According to DFT (r2SCAN), Sc2HfFe in Pnma has a 3d orbital population per Sc atom (occupied states) of 1.8, a Sc 3d-band center vs. EF (occupied states) of -1.44 eV, a 5d orbital population per Hf atom (occupied states) of 3.1, a Hf 5d-band center vs. EF (occupied states) of -1.61 eV, a 3d orbital population per Fe atom (occupied states) of 7.0 and a Fe 3d-band center vs. EF (occupied states) of -1.89 eV.
At the DFT (r2SCAN) level, LaMnRu in Imma shows a 4d orbital population per Ru atom (occupied states) of 7.4 and a Ru 4d-band center vs. EF (occupied states) of -1.97 eV.
At the r²SCAN+U level, Zn2CrO4 in Imma shows a 3d orbital population per Zn atom (occupied states) of 9.9, a Zn 3d-band center vs. EF (occupied states) of -5.04 eV, a 3d orbital population per Cr atom (occupied states) of 3.9, a Cr 3d-band center vs. EF (occupied states) of -3.12 eV, a 2p orbital population per O atom (occupied states) of 5.1 and an O 2p-band center vs. EF (occupied states) of -3.54 eV.
At the DFT (r2SCAN) level, Hf2ZrAu6 in C2/m shows a 5d orbital population per Hf atom (occupied states) of 3.1, a Hf 5d-band center vs. EF (occupied states) of -3.06 eV, a 4d orbital population per Zr atom (occupied states) of 3.1, a Zr 4d-band center vs. EF (occupied states) of -3.11 eV, a 5d orbital population per Au atom (occupied states) of 9.5 and an Au 5d-band center vs. EF (occupied states) of -5.35 eV.
According to DFT (r2SCAN), Ca3CuAu in C2/m has a 3d orbital population per Cu atom (occupied states) of 9.9, a Cu 3d-band center vs. EF (occupied states) of -3.12 eV, a 5d orbital population per Au atom (occupied states) of 9.9 and an Au 5d-band center vs. EF (occupied states) of -4.73 eV.
According to DFT (r2SCAN), Na8Si7O18 in R-3m has a 3p orbital population per Si atom (occupied states) of 1.0, an occupied Si 3p band center relative to the valence band maximum of -4.60 eV, a 2p orbital population per O atom (occupied states) of 5.2 and an occupied O 2p band center relative to the valence band maximum of -2.50 eV.
According to r²SCAN+U, BaYZn3CoO7 in Cmc21 has a 5p orbital population per Ba atom (occupied states) of 5.9, an occupied Ba 5p band center relative to the valence band maximum of -11.74 eV, a 4d orbital population per Y atom (occupied states) of 1.2, an occupied Y 4d band center relative to the valence band maximum of -2.99 eV, a 3d orbital population per Zn atom (occupied states) of 9.9 and an occupied Zn 3d band center relative to the valence band maximum of -4.60 eV.
At the r²SCAN+rVV10 level, C11H17NO2 in P2_1 shows a 2p orbital population per N atom (occupied states) of 4.1 and an occupied N 2p band center relative to the valence band maximum of -4.44 eV.
According to r²SCAN+rVV10, C10H12F6FeN4O6S2 in P-1 has a 2p orbital population per F atom (occupied states) of 4.9 and an occupied F 2p band center relative to the valence band maximum of -7.78 eV.
At the DFT (r2SCAN) level, Mg9Sn5 in R-3 shows a 5s orbital population per Sn atom (occupied states) of 1.7, a Sn 5s-band center vs. EF (occupied states) of -7.64 eV, a 5p orbital population per Sn atom (occupied states) of 4.3 and a Sn 5p-band center vs. EF (occupied states) of -2.51 eV.
According to DFT (r2SCAN), Sr2CuH6 in I4/mmm has a 3d orbital population per Cu atom (occupied states) of 9.6, a Cu 3d-band center vs. EF (occupied states) of -3.74 eV, a 1s orbital population per H atom (occupied states) of 1.5 and a H 1s-band center vs. EF (occupied states) of -3.78 eV.
At the DFT (r2SCAN) level, Zr4Pd2In5 in P2/m shows a 4d orbital population per Zr atom (occupied states) of 3.0, a Zr 4d-band center vs. EF (occupied states) of -1.98 eV, a 4d orbital population per Pd atom (occupied states) of 9.2, a Pd 4d-band center vs. EF (occupied states) of -3.79 eV, a 5s orbital population per In atom (occupied states) of 1.1 and an In 5s-band center vs. EF (occupied states) of -5.89 eV.